{"formula": "Cu3Ir4O12", "sg": "Im-3", "xc": "DFT (r2SCAN)", "ΔEf [eV/atom]": -0.79}
{"formula": "SrIrGa", "sg": "P-6m2", "xc": "DFT (r2SCAN)", "ΔEf [eV/atom]": -0.55}